Simulation summary

TiNiP (titanium nickel phosphide) (P21/m, no. 11)
functional: DFT (r2SCAN)
CIELAB lightness L*: 77
CIELAB a*: -1
yellowness (b*): 2
C* (CIELAB color): 2